DFT results

- CdZnSSe [P3m1]: PBEsol unit cell volume 93.48 Å³, number of formula units Z 1